r²SCAN run on tetragonal Y2HfRh2 (P4/mbm) finished: shortest Hf–Rh distance = 2.72 angstrom, shortest Y–Rh distance = 2.88 angstrom